Simulation summary

tetragonal Pt$_{2}$Si
functional: r2SCAN+SOC
volume of the conventional unit cell: 92.45 Å³
number of formula units Z: 2

cubic YbPtSb [F$\bar{4}$3m]
functional: HSE06
cell volume: 290.0 Å³
number of atoms in the cell: 12
volume per atom: 24.17 Å³

tetragonal SrHfNiAs$_{2}$ [I$\bar{4}$m2]
functional: PBEsol
cell volume V (10 atoms): 208.9 Å³
volume per atom: 20.89 Å³

hexagonal SrCuGe [P$\bar{6}$m2]
functional: PBEsol
cell volume: 68.11 Å³
number of formula units Z: 1
volume per atom: 22.70 Å³

Zn4WO7 [F-43m]
functional: PET-MAD-S 1.6 (machine-learned potential)
conventional cell volume (Z = 4): 620.7 Å³

cubic CuTi$_{2}$Se$_{4}$ [Fd$\bar{3}$m]
functional: r2SCAN
unit cell volume (56 atoms): 1164 Å³

Ba2CrAsO6 [Fm-3m]
functional: PBE+U
cell volume (Z = 4): 505.6 Å³
volume per atom: 12.64 Å³

hexagonal CaY$_{2}$Ga$_{6}$ [P6/mmm]
functional: r2SCAN
unit cell volume (Z = 1): 192.6 Å³

hexagonal Hf$_{2}$Zr$_{3}$VN$_{6}$ [P$\bar{6}$2m]
functional: TM
unit cell volume (Z = 1): 136.2 Å³

monoclinic AgPtPS$_{2}$ [P2$_{1}$/c]
functional: HSE06+D3
unit-cell volume: 353.0 Å³
number of formula units Z: 4

hexagonal KNbS$_{2}$ [P6$_{3}$/mmc]
functional: HSE06
volume of the unit cell: 159.0 Å³
number of formula units Z: 2
volume per atom: 19.88 Å³

monoclinic LaNbS$_{4}$ [C2/c]
functional: MS1
volume of the conventional unit cell (24 atoms): 571.3 Å³
volume per atom: 23.81 Å³

monoclinic Cs$_{3}$Li$_{2}$Hf$_{2}$Cl$_{13}$ [C2]
functional: r2SCAN+rVV10
cell volume V: 1114 Å³
number of atoms in the cell: 40

orthorhombic Ba$_{3}$Pd$_{2}$Sb$_{3}$ [Cmcm]
functional: r2SCAN+rVV10
unit cell volume (Z = 4): 1008 Å³

rhombohedral AuZn$_{2}$Ga [R3m]
functional: r2SCAN
volume of the unit cell (hexagonal axes): 208.3 Å³
number of formula units Z: 3

ScPdGaAl4 [P4/mmm]
functional: HSEsol+SOC
cell volume (7 atoms): 117.0 Å³

PtRh [R-3m]
functional: PBEsol
conventional cell volume (hexagonal axes, Z = 3): 85.57 Å³

SbAlNAs [P3m1]
functional: PET-OMat-S (machine-learned potential)
cell volume V (Z = 1): 83.58 Å³
volume per atom: 20.90 Å³

tetragonal Nb$_{2}$VO$_{6}$ [P4$_{2}$/mnm]
functional: r2SCAN
volume of the conventional unit cell: 205.7 Å³
number of atoms in the cell: 18
volume per atom: 11.43 Å³

SrCd2Cl6 [C2/m]
functional: SevenNet-l3i5+D3(BJ) (machine-learned potential)
unit cell volume: 510.3 Å³
number of formula units Z: 2

orthorhombic PbTi$_{2}$SnO$_{6}$ [Amm2]
functional: PBEsol
unit cell volume (20 atoms): 260.4 Å³
volume per atom: 13.02 Å³

monoclinic YAu$_{2}$Sn$_{2}$ [P2$_{1}$/m]
functional: r2SCAN
cell volume V: 242.5 Å³
number of formula units Z: 2

orthorhombic AlBP$_{2}$ [Pmn2$_{1}$]
functional: PBEsol
unit cell volume (Z = 2): 124.2 Å³
volume per atom: 15.53 Å³

tetragonal PdAuSb [P4/nmm]
functional: r2SCAN+rVV10
conventional cell volume (Z = 2): 124.4 Å³